At the PBEsol level, trigonal Ti3NbIn2N2 (space group P3m1) shows a calculated Eg of 0.00 eV.

According to r2SCAN, La4RhSi3 (space group Pmm2) has a silicon 3p occupation number per atom of 2.8 and a centroid of the occupied Si 3p PDOS (EF = 0) of -2.58 eV.

At the r2SCAN+rVV10 with HSE06 band edges level, N on Te's site in KNaTe (space group Pnma) shows an acceptor ionization energy (0/-) of 2.16 eV and a (0/-) thermodynamic transition level below the conduction band edge of 0.73 eV.

At the r2SCAN shifted to the HSE06 gap level, monoclinic LaTaN3 (space group Cm) shows a calculated excess of the optical onset over the energy gap of 0.09 eV, a direct absorption onset at α = 10 μm⁻¹ of 2.74 eV, an absorption coefficient at 589 nm from direct transitions of 0.00 per μm and an ideal solar cell efficiency for a 0.5 μm thick absorber with direct absorption only of 13.2 %.

According to r2SCAN, monoclinic Y3GaOS (space group P2_1/m) has a ħω_p of 2.45 eV, an rms band velocity at the Fermi level of 4.12 ×10⁵ m/s, a ρ0 × λ of 35.0 ×10⁻¹⁶ Ω m², a min. plasma freq. of 1.56 eV, a plasma frequency along the direction where it is highest of 2.93 eV and a product of bulk resistivity and mean free path (ρ0λ) along the optimal axis of 27.7 ×10⁻¹⁶ Ω m².

According to PET-OMat-S (machine-learned potential), cubic Cs2NaFeBr6 (space group Fm-3m) (remark: not the ground state) has a polycrystalline longitudinal elastic wave velocity vl of 2.670 km/s, a polycrystalline transverse sound velocity of 1.390 km/s and a Debye temperature from elastic wave velocities of 142.5 K.

At the r2SCAN level, monoclinic Na2LiNpO4 (space group P2/m) shows a Np–O nearest-neighbor distance of 1.97 Å, a Li–O nearest-neighbor distance of 2.05 Å and a Na–O nearest-neighbor distance of 2.34 Å.

At the r2SCAN level, orthorhombic ordered Na0.5Li1.5Ge (space group Pnma) shows an atomic volume of 18.1 Å3/atom.

According to r2SCAN, ScRuZn (space group I4mm) has a Vzz at the Sc nucleus of 0.37 ×10²¹ V/m², a Sc-site field-gradient asymmetry parameter of 0.00, a magnitude of CQ(Sc) of 1.98 MHz, a highest NQR transition frequency for Sc of 0.424 MHz, a Vzz at the Ru nucleus of 2.38 ×10²¹ V/m² and a Ru-site field-gradient asymmetry parameter of 0.00.

According to DSH, tetragonal KAgC2 (space group P4_2/mmc) has a calculated direct band gap of 5.584 eV.

At the PBEsol+DMFT level, Sr2FeMoO6 (space group P4/mmm) shows a largest paramagnetic-state d-shell local moment at long times of 4.498 μ_B and a largest instantaneous d-shell moment m_inst of 4.557 μ_B.

According to diffusion Monte Carlo on cohesion (with LDA's fixed nodes), ScBeAlC2 (space group P3m1) has a cohesive energy E_coh from diffusion quantum Monte Carlo of 5.67 eV/atom.

At the r2SCAN level, hexagonal YPd2Zn (space group P6_3/mmc) shows a Vzz at the Y nucleus of -4.73 ×10²¹ V/m², an Y-site field-gradient asymmetry parameter of 0.00, a Vzz at the Pd nucleus of -1.12 ×10²¹ V/m², a Pd-site field-gradient asymmetry parameter of 0.00, a magnitude of CQ(Pd) of 17.8 MHz and a highest NQR transition frequency for Pd of 5.35 MHz.

At the r2SCAN level, tetragonal YSc2Au3 (space group P4/mmm) (remark: metallic, and in good metals electrons carry most of the heat) shows a bulk-to-shear modulus ratio of 2.88, a speed of sound (longitudinal) of 3.91 km/s, a shear wave velocity of 1.91 km/s, a mean sound speed of 2.14 km/s, a characteristic Debye temperature Θ of 233 K and a lower limit of lattice thermal conductivity of 0.57 W m⁻¹ K⁻¹.

According to r2SCAN, tetragonal Ti2Pd2Ag2InAl (space group P-4m2) has a titanium 3d occupation number per atom of 2.8, a centroid of the occupied Ti 3d PDOS (EF = 0) of -1.80 eV, a palladium 4d occupation number per atom of 9.3, a centroid of the occupied Pd 4d PDOS (EF = 0) of -3.61 eV, a silver 4d occupation number per atom of 9.7 and a centroid of the occupied Ag 4d PDOS (EF = 0) of -5.71 eV.

According to r2SCAN, tetragonal Ca2RhPd3Sb4 (space group P-4m2) has an imaginary part of the interband dielectric function at 0.5 eV of 84, an imaginary part of the interband dielectric function at 0.75 eV of 48, an imaginary part of the interband dielectric function at 1 eV of 29, an imaginary part of the interband dielectric function at 1.25 eV of 20, an imaginary part of the interband dielectric function at 1.5 eV of 14 and an imaginary part of the interband dielectric function at 2 eV of 8.1.